When TaO(PO4) [P4/n, No. 85] is calculated with r2SCAN, the average net Bader charge per Ta atom is 3.11 e, the average net Bader charge per P atom is 3.94 e and the average net Bader charge per O atom is -1.41 e.

When Pd2V2O7 [C2/c, No. 15] is calculated with r2SCAN, the average net Bader charge per Pd atom is 1.08 e, the average net Bader charge per V atom is 2.26 e and the average net Bader charge per O atom is -0.95 e.

We ran r2SCAN on MnGa [I41/amd] and found that its average net Bader charge per Mn atom is 0.31 e and its average net Bader charge per Ga atom is -0.31 e.

We ran r2SCAN on Li6U2ZrN6 [P-31m] and found that its average net Bader charge per Li atom is 0.85 e, its average net Bader charge per U atom is 2.11 e, its average net Bader charge per Zr atom is 2.21 e and its average net Bader charge per N atom is -1.93 e.

When Ir3ZnAl2 [P4/mmm, No. 123] is calculated with r2SCAN, the average net Bader charge per Ir atom is -1.73 e, the average net Bader charge per Zn atom is 0.61 e and the average net Bader charge per Al atom is 2.29 e.

When ordered TlCuSe0.5S1.5 [C2, No. 5] is calculated with r2SCAN, the average net Bader charge per Tl atom is 0.83 e, the average net Bader charge per Cu atom is 0.54 e, the average net Bader charge per Se atom is -0.55 e and the average net Bader charge per S atom is -0.72 e.

We ran r2SCAN+rVV10 on La3RuBi [Pnma, No. 62] and found that its average net Bader charge per La atom is 1.16 e, its average net Bader charge per Ru atom is -1.87 e and its average net Bader charge per Bi atom is -1.63 e.

When Ca2Pd6B [P4/mmm, No. 123] is calculated with r2SCAN, the average net Bader charge per Ca atom is 1.35 e, the average net Bader charge per Pd atom is -0.47 e and the average net Bader charge per B atom is 0.12 e.

We ran r2SCAN+rVV10 on Fr2AgAsS4 [P-1, No. 2] and found that its average net Bader charge per Fr atom is 0.83 e, its average net Bader charge per Ag atom is 0.40 e, its average net Bader charge per As atom is 1.19 e and its average net Bader charge per S atom is -0.81 e.

We ran r2SCAN on Cr5Rh6Sb [C2/m, No. 12] and found that its average net Bader charge per Cr atom is 0.85 e, its average net Bader charge per Rh atom is -0.76 e and its average net Bader charge per Sb atom is 0.32 e.

We ran r2SCAN on Nb4Sn2C [Pbam] and found that its average net Bader charge per Nb atom is 0.86 e, its average net Bader charge per Sn atom is -0.77 e and its average net Bader charge per C atom is -1.91 e.

When Cs3Tl2NpF9 [P-3m1] is calculated with r2SCAN+U, the average net Bader charge per Cs atom is 0.92 e, the average net Bader charge per Tl atom is 0.85 e, the average net Bader charge per Np atom is 2.74 e and the average net Bader charge per F atom is -0.80 e.

We ran r2SCAN+rVV10 on La2YMgN [P4/mmm, No. 123] and found that its average net Bader charge per La atom is 0.92 e, its average net Bader charge per Y atom is 1.08 e, its average net Bader charge per Mg atom is -0.98 e and its average net Bader charge per N atom is -1.95 e.

We ran r2SCAN on Pt3In2Sn [Cmcm, No. 63] and found that its average net Bader charge per Pt atom is -0.90 e, its average net Bader charge per In atom is 0.88 e and its average net Bader charge per Sn atom is 0.95 e.

We ran r2SCAN+U on BiNiIn2O6 [R3, No. 146] and found that its average net Bader charge per Bi atom is 2.14 e, its average net Bader charge per Ni atom is 1.35 e, its average net Bader charge per In atom is 1.94 e and its average net Bader charge per O atom is -1.23 e.

When Sc2Rh5GaB2 [P4/mbm, No. 127] is calculated with r2SCAN, the average net Bader charge per Sc atom is 1.65 e, the average net Bader charge per Rh atom is -0.69 e, the average net Bader charge per Ga atom is 0.40 e and the average net Bader charge per B atom is -0.12 e.

When YRhAl [Pnma] is calculated with r2SCAN, the average net Bader charge per Y atom is 1.63 e, the average net Bader charge per Rh atom is -2.78 e and the average net Bader charge per Al atom is 1.15 e.

When Fe3ZnB2 [C2/m, No. 12] is calculated with r2SCAN, the average net Bader charge per Fe atom is 0.38 e, the average net Bader charge per Zn atom is 0.07 e and the average net Bader charge per B atom is -0.60 e.

When Sc5AgIn4 [P4/mmm] is calculated with r2SCAN, the average net Bader charge per Sc atom is 1.33 e, the average net Bader charge per Ag atom is -1.44 e and the average net Bader charge per In atom is -1.30 e.

We ran r2SCAN+rVV10 on NiCrSe4 [P2/m] and found that its average net Bader charge per Ni atom is 0.49 e, its average net Bader charge per Cr atom is 1.20 e and its average net Bader charge per Se atom is -0.42 e.

We ran r2SCAN+U on LiBiCu2O4 [P4/nmm, No. 129] and found that its average net Bader charge per Li atom is 0.89 e, its average net Bader charge per Bi atom is 1.71 e, its average net Bader charge per Cu atom is 1.10 e and its average net Bader charge per O atom is -1.20 e.

We ran r2SCAN on Y2MgAu3Ga4 [P-4m2, No. 115] and found that its average net Bader charge per Y atom is 1.76 e, its average net Bader charge per Mg atom is 1.55 e, its average net Bader charge per Au atom is -1.51 e and its average net Bader charge per Ga atom is -0.14 e.

When Mg2Al5 [C2/c, No. 15] is calculated with r2SCAN, the average net Bader charge per Mg atom is 1.51 e and the average net Bader charge per Al atom is -0.60 e.

When ordered ScRh2Ga0.5Al0.5 [P4/mmm, No. 123] is calculated with r2SCAN, the average net Bader charge per Sc atom is 1.57 e, the average net Bader charge per Rh atom is -1.28 e, the average net Bader charge per Ga atom is 0.32 e and the average net Bader charge per Al atom is 1.66 e.

We ran r2SCAN on ZrFePd6 [P4/mmm, No. 123] and found that its average net Bader charge per Zr atom is 1.81 e, its average net Bader charge per Fe atom is 0.83 e and its average net Bader charge per Pd atom is -0.44 e.

We ran r2SCAN on Cu2ZrTeSeS [C2/m] and found that its average net Bader charge per Cu atom is 0.26 e, its average net Bader charge per Zr atom is 1.94 e, its average net Bader charge per Te atom is -0.45 e, its average net Bader charge per Se atom is -0.89 e and its average net Bader charge per S atom is -1.12 e.

When TlSr4Al2O9 [I4/mmm, No. 139] is calculated with r2SCAN, the average net Bader charge per Tl atom is 1.44 e, the average net Bader charge per Sr atom is 1.59 e, the average net Bader charge per Al atom is 2.57 e and the average net Bader charge per O atom is -1.44 e.

We ran r2SCAN on ScInS2 [R-3m] and found that its average net Bader charge per Sc atom is 1.86 e, its average net Bader charge per In atom is 0.70 e and its average net Bader charge per S atom is -1.28 e.

When K2PuSnTe4 [P2/m] is calculated with r2SCAN+rVV10, the average net Bader charge per K atom is 0.79 e, the average net Bader charge per Pu atom is 1.60 e, the average net Bader charge per Sn atom is 0.83 e and the average net Bader charge per Te atom is -1.00 e.

We ran r2SCAN on BaPt3P3 [Pm-3n] and found that its average net Bader charge per Ba atom is 1.42 e, its average net Bader charge per Pt atom is -0.53 e and its average net Bader charge per P atom is 0.06 e.

We ran r2SCAN on Rh2ZnSn [Fm-3m, No. 225] and found that its average net Bader charge per Rh atom is -0.65 e, its average net Bader charge per Zn atom is 0.52 e and its average net Bader charge per Sn atom is 0.78 e.

When LaEu3V4O16 [C222, No. 21] is calculated with r2SCAN, the average net Bader charge per La atom is 2.25 e, the average net Bader charge per Eu atom is 2.21 e, the average net Bader charge per V atom is 2.26 e and the average net Bader charge per O atom is -1.12 e.